DFT results

At the LDA level, VSi (Cmmm) shows a unit cell volume (4 atoms) of 49.53 Å³. At the r2SCAN+rVV10 level, GaPSe2S2 (C2) shows a unit cell volume of 287.5 Å³ and a number of atoms in the cell of 12. At the r²SCAN level, ScHf2N3 (P-3m1) shows a unit cell volume (Z = 1) of 68.94 Å³. According to r²SCAN, NaYCr2O8 (I-4m2) has a unit cell volume of 315.8 Å³, a number of atoms in the cell of 24 and a volume per atom of 13.16 Å³. At the PBE level, CuGaBr4 (P-42c) shows a unit cell volume (Z = 2) of 385.1 Å³. According to r2SCAN+rVV10, K2SrSnSe4 (I-42m) has a unit cell volume of 470.4 Å³ and a number of atoms in the cell of 16. According to N12, Y3CoAl3Si2 (P-62m) has a unit cell volume of 162.0 Å³, a number of atoms in the cell of 9 and a volume per atom of 18.00 Å³. According to r²SCAN, Pt3In2S2 (R-3m) has a unit cell volume (hexagonal axes) of 406.0 Å³ and a number of formula units Z of 3. At the r²SCAN level, Mn2RuC6N6 (P-31m) (remark: not the ground state) shows a unit cell volume of 212.4 Å³ and a number of formula units Z of 1. According to PBEsol+U, YCuF6 (R-3) has a unit cell volume (hexagonal axes, 24 atoms) of 309.9 Å³. At the r2SCAN+SOC level, Mo4S7Te (R3m) shows a unit cell volume (hexagonal axes) of 696.3 Å³ and a number of atoms in the cell of 36. According to r2SCAN+U, double perovskite Ba2NiMoO6 (Fm-3m) has a unit cell volume (Z = 4) of 525.2 Å³ and a volume per atom of 13.13 Å³. At the r2SCAN+U level, Gd2Cu(SeO3)4 (P2_1/c) shows a unit cell volume (38 atoms) of 559.4 Å³ and a volume per atom of 14.72 Å³. According to r²SCAN, TiHf3S6Se2 (R-3m) has a unit cell volume (hexagonal axes) of 824.4 Å³ and a number of formula units Z of 3. At the OFR2 level, CuAl5 (P-3m1) shows a unit cell volume of 90.14 Å³ and a number of formula units Z of 1. At the PBEsol level, Fe5Co4Ni (P4/m) shows a unit cell volume (Z = 1) of 109.6 Å³. According to SOGGA, ZnIn2GeN4 (I-42m) has a unit cell volume (Z = 2) of 211.6 Å³. At the r2SCAN+U level, Ca2FeTeO6 (P-1) shows a unit cell volume (Z = 1) of 121.0 Å³. At the MACE-MPA-0 (machine-learned potential) level, LiPbLaHf3O9 (P3m1) shows a unit cell volume (Z = 1) of 213.8 Å³. According to r2SCAN+rVV10, Nb2Te2S (P2_1/m) has a unit cell volume (Z = 2) of 254.3 Å³. According to WC, ordered Cd0.5Zn0.5S (P6_3mc) has a unit cell volume of 174.6 Å³, a number of atoms in the cell of 8 and a volume per atom of 21.82 Å³. At the PBEsol+D3(BJ) level, GaBPSb (R3m) shows a unit cell volume (hexagonal axes, 12 atoms) of 225.9 Å³. According to vdW-DF3-opt1, TaW6Ru (P4/mmm) has a unit cell volume (Z = 1) of 126.3 Å³ and a volume per atom of 15.79 Å³. According to r²SCAN, Tl2PdCl4 (P4/mmm) has a unit cell volume of 215.4 Å³, a number of atoms in the cell of 7 and a volume per atom of 30.77 Å³.